optB88-vdW predicts that monoclinic TiMoS3Se (space group #8) (lattice fixed to that of TiZrS3Se) has a magnetic moment of 0.31 μB/atom.

Meep, on r²SCAN+rVV10 with the gap of HSE06 gives orthorhombic PbHoCuSe3 (space group #62) (gap: HSE06) a two-pitch best-focus delta of the mask of 7.7 nm and a dense-line contrast of the mask of 93.8 %.

r²SCAN+rVV10 with HSE06 band edges predicts that P4/mbm V3B2(100) on Pm-3m BaSnO3(100) (remark: this method failed a lab check: a barrier's change between two metals on one substrate) has an electron barrier height of -0.218 eV and a hole barrier height of 2.80 eV.

DFT-r2SCAN gives Ba5Ge2Sb (space group I4/mcm) an average QTAIM atomic volume of Ba of 33.6 Å^3, an average QTAIM atomic volume of Ge of 41.9 Å^3 and an average QTAIM atomic volume of Sb of 58.9 Å^3.